Simulation summary

| formula | symmetry | case | theory | remark | result | observed |
|---|---|---|---|---|---|---|
| Ni₇PtCoPd₃ | Pmm2, orthorhombic | on the lattice of Fe3CoPtNi7 | PBEsol+DMFT | - | Sommerfeld constant 203.6 mJ/(mol K²) | - |
| In₃YLa | Cmcm, orthorhombic | - | r²SCAN | - | energy above the hull (EAH) 30 meV per atom; E_coh 3.68 eV per atom; density of states at the Fermi level 0.56 per eV per atom; band-structure Sommerfeld coefficient γ_band 6.55 mJ/(mol K²); calculated density 6.77 g cm⁻³ | - |
| IrFe₄Mo | F4̄3m, cubic | - | r²SCAN | - | energy above the hull (EAH) 147 meV per atom; E_coh 5.21 eV per atom; density of states at the Fermi level 0.76 per eV per atom; band-structure Sommerfeld coefficient γ_band 10.80 mJ/(mol K²); calculated density 11.28 g cm⁻³; energy of formation including the spin-orbit interaction 0.023 eV per atom | - |
| Sn₂Ni₄YLa | P6̄m2, hexagonal | - | r²SCAN | - | energy above the hull (EAH) 71 meV per atom; E_coh 4.62 eV per atom; density of states at the Fermi level 0.68 per eV per atom; band-structure Sommerfeld coefficient γ_band 12.88 mJ/(mol K²); calculated density 7.71 g cm⁻³; energy of formation including the spin-orbit interaction -0.471 eV per atom | - |
| double perovskite MoZnBa₂O₆ | - | - | r²SCAN | - | phonon contribution to the entropy (T = 50 K) 19 J/(mol K); phonon contribution to the entropy (T = 100 K) 69 J/(mol K); phonon contribution to the entropy (T = 200 K) 164 J/(mol K); phonon contribution to the entropy (T = 298 K) 240 J/(mol K); phonon contribution to the entropy (T = 600 K) 395 J/(mol K); phonon contribution to the entropy (T = 1000 K) 518 J/(mol K) | - |
| CaMg12 | I4/mmm | - | r²SCAN | - | energy above the hull (EAH) 14 meV per atom; E_coh 1.76 eV per atom; density of states at the Fermi level 0.33 per eV per atom; band-structure Sommerfeld coefficient γ_band 10.0 mJ/(mol K²); calculated density 1.74 g cm⁻³ | - |
| VCrMn | P4mm | - | r²SCAN | - | energy above the hull (EAH) 27 meV per atom; E_coh 3.92 eV per atom; density of states at the Fermi level 0.46 per eV per atom; band-structure Sommerfeld coefficient γ_band 3.27 mJ/(mol K²); calculated density 6.63 g cm⁻³ | - |
| CuAgBr₃ | C2/c, monoclinic | - | r2SCAN+U+rVV10 | - | energy above the hull (EAH) 50 meV per atom; density of states at the Fermi level 0.97 per eV per atom; band-structure Sommerfeld coefficient γ_band 11.45 mJ/(mol K²); calculated density 5.41 g cm⁻³ | - |
| PdCa₂SrBa | P4/mmm, tetragonal | - | r²SCAN | - | energy above the hull (EAH) 42 meV per atom; E_coh 2.71 eV per atom; density of states at the Fermi level 0.69 per eV per atom; band-structure Sommerfeld coefficient γ_band 8.15 mJ/(mol K²); calculated density 3.29 g cm⁻³ | - |
| Co₄Cu₅Pt | P3m1, trigonal | - | PBEsol+DMFT | - | Sommerfeld constant 112.7 mJ/(mol K²) | - |
| HfVO4 | C2/m | - | r2SCAN+U, quasi-harmonic to first order, at constant pressure, with the electrons' part, if any | - | heat capacity at constant pressure at room temperature (r2SCAN+U) 112.2 J/(mol K) | - |
| MgGa2Al | Pnma | - | r²SCAN | - | energy above the hull (EAH) 52 meV per atom; E_coh 2.80 eV per atom; density of states at the Fermi level 0.30 per eV per atom; band-structure Sommerfeld coefficient γ_band 2.84 mJ/(mol K²); calculated density 4.39 g cm⁻³ | - |
| Al₂CoIr | P4/mmm, tetragonal | - | PBEsol+DMFT | - | Sommerfeld constant 6.580 mJ/(mol K²) | - |
| In₂YF₄ | I4/mmm, tetragonal | - | r²SCAN | - | energy above the hull (EAH) 130 meV per atom; E_coh 4.74 eV per atom; density of states at the Fermi level 0.11 per eV per atom; band-structure Sommerfeld coefficient γ_band 1.89 mJ/(mol K²); calculated density 3.87 g cm⁻³ | - |
| Ti₅SiSb₃ | P6₃/mcm, hexagonal | - | r²SCAN | - | energy above the hull (EAH) 13 meV per atom; E_coh 4.62 eV per atom; density of states at the Fermi level 0.50 per eV per atom; band-structure Sommerfeld coefficient γ_band 10.62 mJ/(mol K²); calculated density 6.61 g cm⁻³; energy of formation including the spin-orbit interaction -0.645 eV per atom | - |
| Sc₄GeP₂ | Cmcm, orthorhombic | - | r²SCAN | - | energy above the hull (EAH) 61 meV per atom; E_coh 5.10 eV per atom; density of states at the Fermi level 0.41 per eV per atom; band-structure Sommerfeld coefficient γ_band 6.86 mJ/(mol K²); calculated density 3.65 g cm⁻³ | - |
| Y4Ni3Pt | Pm | - | r²SCAN | - | energy above the hull (EAH) 1 meV per atom; E_coh 5.13 eV per atom; density of states at the Fermi level 0.70 per eV per atom; band-structure Sommerfeld coefficient γ_band 13.20 mJ/(mol K²); calculated density 7.30 g cm⁻³; energy of formation including the spin-orbit interaction -0.613 eV per atom | - |
| K6InS4 | P63mc | - | r2SCAN+rVV10 | - | energy above the hull (EAH) 45 meV per atom; E_coh 3.05 eV per atom; density of states at the Fermi level 0.12 per eV per atom; band-structure Sommerfeld coefficient γ_band 3.2 mJ/(mol K²); calculated density 2.34 g cm⁻³ | - |
| amorphous silicon magnesium oxynitride (Mg/(Si+Mg) = 0.09, N/(N+O) = 0.82) | - | - | r2SCAN+rVV10 | a learned potential made the glass | phonon entropy S_ph (T = 300 K) 1.30 k_B per atom; zero-point vibrational energy 108 meV per atom | - |
| LaCoO₃ (lanthanum cobaltite) | R3̄c, rhombohedral | - | r2SCAN+U | - | phonon contribution to the entropy (T = 50 K) 6.5 J/(mol K); phonon contribution to the entropy (T = 100 K) 25.0 J/(mol K); phonon contribution to the entropy (T = 200 K) 67.5 J/(mol K); phonon contribution to the entropy (T = 298 K) 103.5 J/(mol K); phonon contribution to the entropy (T = 600 K) 180.5 J/(mol K); phonon contribution to the entropy (T = 1000 K) 241.5 J/(mol K) | - |
| Au₃AgHf₂ | P4mm, tetragonal | - | r²SCAN | - | energy above the hull (EAH) 42 meV per atom; E_coh 4.77 eV per atom; density of states at the Fermi level 0.29 per eV per atom; band-structure Sommerfeld coefficient γ_band 4.08 mJ/(mol K²); calculated density 15.91 g cm⁻³; energy of formation including the spin-orbit interaction -0.487 eV per atom | - |
| CsTlAgTe2 | C2/m | - | r2SCAN+rVV10 | - | energy above the hull (EAH) 99 meV per atom; E_coh 2.76 eV per atom; density of states at the Fermi level 0.15 per eV per atom; band-structure Sommerfeld coefficient γ_band 1.80 mJ/(mol K²); calculated density 5.88 g cm⁻³; energy of formation including the spin-orbit interaction -0.486 eV per atom | - |
| MgCu₂O₄ | P3m1, trigonal | - | r²SCAN | - | energy above the hull (EAH) 60 meV per atom; E_coh 4.22 eV per atom; density of states at the Fermi level 0.17 per eV per atom; band-structure Sommerfeld coefficient γ_band 2.73 mJ/(mol K²); calculated density 5.05 g cm⁻³ | - |
| Gd5CoSb2 | Pnma | - | r2SCAN+rVV10 | - | energy above the hull (EAH) 0.0 meV per atom; E_coh 4.81 eV per atom; density of states at the Fermi level 0.51 per eV per atom; band-structure Sommerfeld coefficient γ_band 9.52 mJ/(mol K²); calculated density 8.39 g cm⁻³; energy of formation including the spin-orbit interaction -0.806 eV per atom | - |
| HfVFe4 | F-43m | - | r²SCAN | - | energy above the hull (EAH) 83 meV per atom; E_coh 5.06 eV per atom; density of states at the Fermi level 0.83 per eV per atom; band-structure Sommerfeld coefficient γ_band 11.76 mJ/(mol K²); calculated density 9.19 g cm⁻³; energy of formation including the spin-orbit interaction -0.111 eV per atom | - |
| CdAlFe₆ | Pm3̄, cubic | 1 + 1 superlattice | PBEsol+DMFT | - | Sommerfeld constant 266.40 mJ/(mol K²) | - |
| tetragonal molybdenum monoboride (MoB) | - | - | PBEsol+DMFT | - | Sommerfeld constant 1.634 mJ/(mol K²) | MoB (phase not stated): Sommerfeld coefficient = 2.32 mJ/(mol K²) |
| Ag3Zn5 | Cmmm | - | r²SCAN | - | energy above the hull (EAH) 32 meV per atom; E_coh 2.01 eV per atom; density of states at the Fermi level 0.21 per eV per atom; band-structure Sommerfeld coefficient γ_band 3.92 mJ/(mol K²); calculated density 8.91 g cm⁻³ | - |
| CdHg₂SeS₂ | Cmc2₁, orthorhombic | - | r2SCAN+rVV10 | - | C_v(50 K) 66.6 J/(mol K); C_v(100 K) 103.8 J/(mol K); C_v(200 K) 133.2 J/(mol K); C_v(298 K) 141.6 J/(mol K); C_v(600 K) 147.6 J/(mol K); C_v(1000 K) 148.8 J/(mol K) | - |
| A15 Mo₃Ge | - | - | GGA-PBEsol | - | isotropically averaged linear thermal expansion coefficient (TEC) at room temperature 6.349 ppm/°C; macroscopic Grüneisen parameter at room temperature 1.874; Cp (300 K) 94.56 J/(mol K); entropy at 298.15 K 114.00 J/(mol K) | - |
| Nb₂Ge | I4/mmm, tetragonal | - | r²SCAN | - | energy above the hull (EAH) 83 meV per atom; E_coh 6.01 eV per atom; density of states at the Fermi level 0.49 per eV per atom; band-structure Sommerfeld coefficient γ_band 3.45 mJ/(mol K²); calculated density 8.30 g cm⁻³ | - |
| Na₂UO₅B | Cmcm, orthorhombic | - | r2SCAN+U | - | phonon contribution to the entropy (T = 50 K) 20.7 J/(mol K); phonon contribution to the entropy (T = 100 K) 65.7 J/(mol K); phonon contribution to the entropy (T = 200 K) 146.7 J/(mol K); phonon contribution to the entropy (T = 298 K) 208.8 J/(mol K); phonon contribution to the entropy (T = 600 K) 338.4 J/(mol K); phonon contribution to the entropy (T = 1000 K) 445.5 J/(mol K) | - |